First-principles data

We ran r2SCAN meta-GGA on Sc2Ir5AlB2 [Pmmm] and found that its cell volume (Z = 1) is 138.4 Å³ and its volume per atom is 13.84 Å³. We ran r2SCAN meta-GGA on HfGaSi [Imma] and found that its cell volume is 191.8 Å³, its number of formula units Z is 4 and its volume per atom is 15.99 Å³. When HgGeSb2 [I-42d] is calculated with r2SCAN meta-GGA, the cell volume is 504.6 Å³, the number of formula units Z is 4 and the volume per atom is 31.54 Å³. We ran r2SCAN meta-GGA on Cs3AgBr2 [I4/mmm] and found that its cell volume is 607.4 Å³ and its number of atoms in the cell is 12. We ran Tersoff (force field) on silica [Pna21] and found that its cell volume (12 atoms) is 189.1 Å³. When zirconium triiodide [Pmmn] is calculated with GGA-PBEsol, the cell volume is 598.1 Å³ and the number of atoms in the cell is 16. We ran TPSS on fluorite-type nickel disilicide and found that its cell volume (12 atoms) is 156.8 Å³. When Hg5Al2I2Cl6 [P-1] is calculated with r2SCAN+D4, the cell volume (Z = 1) is 471.0 Å³. When spinel mercury chromium sulfide is calculated with revTPSS, the cell volume is 1087 Å³, the number of formula units Z is 8 and the volume per atom is 19.41 Å³. We ran r2SCAN meta-GGA on Ta6RhAu [Pm-3] and found that its cell volume is 138.5 Å³ and its number of atoms in the cell is 8. We ran GGA-PBEsol on Al5GeP4 [I-4] and found that its cell volume (20 atoms) is 422.4 Å³ and its volume per atom is 21.12 Å³. When YVB4 [P6/mmm] is calculated with LAK, the cell volume (6 atoms) is 58.88 Å³. When Tc4C [R-3m] is calculated with r2SCAN meta-GGA, the cell volume (hexagonal axes, 15 atoms) is 187.5 Å³ and the volume per atom is 12.50 Å³. We ran GGA-PBEsol on SrClI [P4/nmm] and found that its cell volume (6 atoms) is 182.6 Å³. When Li6SiWO8 [P-42m] is calculated with GGA-PBE, the cell volume is 305.8 Å³, the number of atoms in the cell is 16 and the volume per atom is 19.11 Å³. When ZrTi2N3 [P-3m1] is calculated with GGA-PBE, the cell volume (6 atoms) is 62.71 Å³ and the volume per atom is 10.45 Å³. We ran GFN1-xTB (tight binding) on tungsten disulfide [P-6m2] (remark: doubtful: it relaxed to a cell whose proportions differ from the given one's by over 8%) and found that its cell volume (Z = 3) is 157.4 Å³. We ran r2SCAN+rVV10 on cesium tetrachlorogallate [I41/a] and found that its cell volume is 790.1 Å³ and its number of atoms in the cell is 24. We ran r2SCAN meta-GGA on TiSi [Fm-3m] and found that its cell volume (8 atoms) is 131.7 Å³. When Lu3H3I2ClBr3 [Cm] is calculated with PET-OMat-S+D3(BJ) (machine-learned potential), the cell volume (24 atoms) is 523.3 Å³. When HoSe2 [P4/nmm] is calculated with r2SCAN+rVV10, the cell volume (6 atoms) is 133.1 Å³. When ZrTi3Pd12 [P-3m1] is calculated with HISS, the cell volume is 238.9 Å³ and the number of formula units Z is 1. When BaAu2Si2 [I4/mmm] is calculated with r2SCAN meta-GGA, the cell volume is 212.7 Å³, the number of atoms in the cell is 10 and the volume per atom is 21.27 Å³. We ran r2SCAN meta-GGA on CoPdNi2Si4 [Pm] and found that its cell volume (8 atoms) is 100.1 Å³ and its volume per atom is 12.51 Å³. When Cs2SnI3Br [I4mm] is calculated with AM05, the cell volume (14 atoms) is 723.5 Å³. When YScNi2Al [Imm2] is calculated with r2SCAN meta-GGA, the cell volume is 173.7 Å³ and the number of formula units Z is 2. When Ca2Ni4RuGe3 [P-4m2] is calculated with r2SCAN meta-GGA, the cell volume (10 atoms) is 159.6 Å³. We ran revPBE on alpha-zinc silicate and found that its cell volume (hexagonal axes) is 1663 Å³ and its number of formula units Z is 18. We ran r2SCAN meta-GGA on InGa2AlAs4 [I-4] and found that its cell volume is 385.5 Å³ and its number of formula units Z is 2. When H-form tetraphosphorus decaoxide is calculated with revPBE, the cell volume (hexagonal axes) is 1898 Å³ and the number of atoms in the cell is 84. When Hf5C4O [Immm] is calculated with OFR2, the cell volume (20 atoms) is 244.1 Å³ and the volume per atom is 12.20 Å³. When B2Al3NP4 [R3m] is calculated with HSE06 hybrid DFT, the cell volume (hexagonal axes, 30 atoms) is 438.0 Å³ and the volume per atom is 14.60 Å³.